Pr4CuBr5 in C2/m | r2SCAN+rVV10 | average interband ε₂ between 800 and 2500 nm: 11
LaCu6Al6 intermetallic in Immm, orthorhombic | DFT-r2SCAN | average interband ε₂ between 800 and 2500 nm: 33